At the SCAN level, Sr2CaS3 in P-3m1 shows a volume of 26 A^3/atom. At the r2SCAN+rVV10 level, Hg2Mo2TeO9 in P2_1/c shows a volume of 15 A^3/atom. At the LDA level, ZnNiSb in F-43m shows a volume of 16 A^3/atom. At the r2SCAN level, Zr3Ti3N in P1 (under 3 GPa) shows a volume of 18 A^3/atom.